Computed values

crystal; symmetry; functional; result
TiWCu2; P4/mmm, No. 123; DFT-PBEsol; "unit cell volume 54.42 Å³; number of formula units Z 1; volume per atom 13.60 Å³"
Ca4PdAu; P4/mmm, No. 123; DFT-r2SCAN; "unit cell volume 179.5 Å³; number of formula units Z 1"